Task: estimate the OFR2 result for CdNi3O4 (Pm-3n).
Answer: cell volume V 157.7 Å³ and number of atoms in the cell 16

Q: What does DFT (r2SCAN) give for NiPdGe2 (P2_1/m)?
A: The cell volume V (8 atoms) is 117.9 Å³ and the volume per atom is 14.74 Å³.

Q: What does PET-OMat-S (machine-learned potential) give for Zr2AuGa (Pmmm)?
A: The cell volume V is 77.13 Å³ and the number of atoms in the cell is 4.

Q: What does SevenNet-l3i5 (machine-learned potential) give for Zr2Ti2C3 (C2/m)?
A: The cell volume V (14 atoms) is 189.3 Å³ and the volume per atom is 13.52 Å³.

Q: What does SevenNet-0 (machine-learned potential) give for Ag4In3SbO4S4 (I4mm)?
A: The cell volume V (Z = 2) is 540.2 Å³.

Task: estimate the PBE+D3(BJ) result for 1T-MoS2.
Answer: cell volume V 50.50 Å³ and number of formula units Z 1

Q: What does DFT (PBEsol) give for BaRuAsO6 (P312) (remark: not the ground state)?
A: The cell volume V is 127.7 Å³ and the number of formula units Z is 1.

Task: estimate the PET-MAD-S 1.6 (machine-learned potential) result for InGaAsSb (Pm).
Answer: cell volume V (8 atoms) 229.3 Å³ and volume per atom 28.66 Å³

Q: What does DFT (PBEsol) give for LiFePb2O6 (I4/m)?
A: The cell volume V is 216.7 Å³ and the number of formula units Z is 2.

Task: estimate the PET-OMat-S (machine-learned potential) result for HgPbTe2 (P4/mmm).
Answer: cell volume V (4 atoms) 130.2 Å³

Task: estimate the MACE-MPA-0 (machine-learned potential) result for Mg3CdO4 (Pmm2).
Answer: cell volume V (8 atoms) 100.6 Å³ and volume per atom 12.57 Å³

Q: What does DFT (PBEsol) give for TaAu2Ga (Cmmm)?
A: The cell volume V (8 atoms) is 134.1 Å³ and the volume per atom is 16.77 Å³.

Task: estimate the DFT (PBEsol) result for MgNa2SnSe4 (I-4).
Answer: cell volume V (Z = 2) 457.1 Å³

Task: estimate the BLYP result for beta-NaS (P63/mmc).
Answer: cell volume V (8 atoms) 190.5 Å³

Task: estimate the DFT (r2SCAN) result for Y5RuAg2 (Pbam).
Answer: cell volume V 409.1 Å³, number of formula units Z 2 and volume per atom 25.57 Å³

Q: What does hybrid DFT (HSE06) give for TlSe-type InGaSe2 (I4/mcm)?
A: The cell volume V (16 atoms) is 419.9 Å³.